Simulation summary

Calculations on LiMg(HF2)3 [R-3m] with DFT (PBE) yield a unit cell volume (hexagonal axes, Z = 3) of 395.7 Å³.
Calculations on LaPdHgGa₂ [No. 119] with r²SCAN+SOC yield a unit cell volume of 208.8 Å³ and a number of formula units Z of 2.
Calculations on Pd2CuIn [P4/mmm] with r2SCAN meta-GGA yield a unit cell volume of 60.96 Å³ and a number of atoms in the cell of 4.
Calculations on ZrTa₃Nb₄ [No. 123] with HISS yield a unit cell volume of 148.6 Å³, a number of atoms in the cell of 8 and a volume per atom of 18.57 Å³.
Calculations on HfNb₂Mo [No. 71] with r2SCAN meta-GGA yield a unit cell volume (8 atoms) of 145.4 Å³.
Calculations on Er₃CoI₃ [No. 11] with r²SCAN+rVV10 yield a unit cell volume (Z = 2) of 415.8 Å³ and a volume per atom of 29.70 Å³.
With r2SCAN meta-GGA, we obtain for NaCr₂Te₄ [No. 10] a unit cell volume of 201.9 Å³ and a number of atoms in the cell of 7.
Calculations on Na2BiAsSnS6 [P3] with DFT-LDA yield a unit cell volume (11 atoms) of 246.8 Å³.
Calculations on Bi₃SbO₄F₄ [No. 8] with SevenNet-0+D3(BJ) (machine-learned potential) yield a unit cell volume (24 atoms) of 348.3 Å³.
With PBEsol+D3(BJ), we obtain for As3Sb [Pm] a unit cell volume of 90.19 Å³, a number of formula units Z of 1 and a volume per atom of 22.55 Å³.
Calculations on Zr4Fe3Ru [P4/mmm] with r2SCAN meta-GGA yield a unit cell volume (8 atoms) of 131.8 Å³.
Calculations on SnW₃S₃Se₅ [No. 156] with r²SCAN+D3(BJ) yield a unit cell volume (Z = 1) of 247.7 Å³.
With HSE06 hybrid DFT, we obtain for Cd₄ZnS₄Te [No. 44] a unit cell volume of 520.4 Å³ and a number of formula units Z of 2.
Calculations on LaPd2Pt2Ag [Imm2] with HSE06 hybrid DFT yield a unit cell volume (Z = 2) of 221.4 Å³.
Calculations on InGaO₃ [No. 161] with DFT-LDA yield a unit cell volume (hexagonal axes, 30 atoms) of 320.4 Å³ and a volume per atom of 10.68 Å³.
Calculations on Sr₂LaRh₄Sb₃ [No. 115] with r2SCAN meta-GGA yield a unit cell volume of 232.6 Å³ and a number of atoms in the cell of 10.
Calculations on SiGe [No. 51] with PET-MAD-S 1.6 (machine-learned potential) yield a unit cell volume of 171.5 Å³ and a number of atoms in the cell of 8.
Calculations on Co₄CdInGe₄ [No. 12] with HISS yield a unit cell volume (Z = 2) of 289.7 Å³.
Calculations on MgSnN₂ (magnesium tin nitride) [No. 55] with HSE06 hybrid DFT yield a unit cell volume of 223.7 Å³, a number of atoms in the cell of 16 and a volume per atom of 13.98 Å³.
Calculations on CsRb(SH)₂ [No. 6] with r²SCAN+rVV10 yield a unit cell volume of 167.2 Å³ and a number of atoms in the cell of 6.
With PET-MAD-S 1.6 (machine-learned potential), we obtain for CsK₃S₂ [No. 115] a unit cell volume of 220.7 Å³, a number of atoms in the cell of 6 and a volume per atom of 36.78 Å³.
With r²SCAN+D3(BJ), we obtain for C₃S₂ (carbon subsulfide) [No. 64] a unit cell volume (20 atoms) of 414.1 Å³.
With r2SCAN meta-GGA, we obtain for CuZnAuSiSe₂S₂ [No. 4] a unit cell volume (16 atoms) of 339.7 Å³.
Calculations on VHfCN [No. 119] with HSE06 hybrid DFT yield a unit cell volume of 168.4 Å³ and a number of atoms in the cell of 16.